Simulation summary

We ran r²SCAN+rVV10 on Sr5InS6 (space group C2/m) and found that its unit-cell volume (24 atoms) is 638.2 Å³.

When Ba3ZnTiN4 (space group P4/nmm) is calculated with r2SCAN meta-GGA, the cell volume V is 346.9 Å³ and the number of atoms in the cell is 18.

When Li4Mg2SiGeO8 (space group Pm) is calculated with vdW-DF, the unit cell volume is 181.0 Å³ and the number of atoms in the cell is 16.

When FrCs3Cl4 (space group Pm-3m) is calculated with r²SCAN+rVV10, the conventional cell volume is 337.7 Å³ and the number of formula units Z is 1.